PBEsol+U+SOC gives CaF2-type chromium dioxide a magnetic moment of 0.67 μB per atom. In experiments on CrO2 (P42/mnm), the saturation moment per atom is 0.67 μB (approximate). DFT (r2SCAN) predicts that Al2ScSi (I4/mmm) has an absorption of a small sphere in water (400 to 700 nm) of 9.3 μm²/μm³ and an absorption of a small sphere in water (700 to 1350 nm) of 4.3 μm²/μm³. SOGGA gives Cu8RhCoPt4 (P2/m) a magnetic moment of 0.15 μB per atom. r2SCAN+rVV10 predicts that C15H13NO7S (P-1) has an energy above hull of 371 meV/atom, a cohesive energy of 4.93 eV/atom and a density of 1.62 g/cm³. r2SCAN+rVV10 gives Bi6WO12 (R-3) (at 300 K) a frequency below which heat is carried (50%) of 36 cm-1 and a frequency below which heat is carried (90%) of 186 cm-1. hybrid DFT (HSE06) gives Cr2F7 (Imma) a calculated band gap of 3.03 eV. DFT (r2SCAN) predicts that PtScSi2 (Pnma) has a mean Bader charge (Sc) of 1.59 e, a mean Bader charge (Pt) of -2.02 e and a mean Bader charge (Si) of 0.22 e. DFT (r2SCAN) gives Ca2SnO4 (Imma) a highest phonon frequency of 679 cm-1, a highest longitudinal phonon frequency at gamma of 679 cm-1, a mean phonon frequency of 331 cm-1, a Debye temperature of the mean phonon frequency of 636 K, a widest phonon gap of 0 cm-1 and a zero point energy of 61.6 meV/atom. r2SCAN+rVV10 predicts that amorphous In19Sn11Se70 (at.%) (remark: a learned potential made the glass) has a density of 5.175 g/cm³, a Young's modulus of 25.044 GPa, a mean coordination of 3.159, a mean bond length of 2.636 Å and a formation energy of -0.340 eV/atom. DFT (r2SCAN) predicts that CsAgSe4 (P212121) has a band edge's slope at 300 K (conduction edge at a fixed lattice) of -0.67 meV/K, a band edge's zero point shift (conduction edge at a fixed lattice) of -84 meV and a band edge's shift at 300 K (conduction edge at a fixed lattice) of -235 meV. EAM (force field) predicts that Al4Cu3CoTa4 (Amm2) (at 20 GPa) has a volume of 13.4 Å³ per atom. r2SCAN with HSE06 band edges gives the Cd3Mo/a-Al2O3 interface (remark: a learned potential made the glass; doubtful) a hole barrier of 4.506 eV.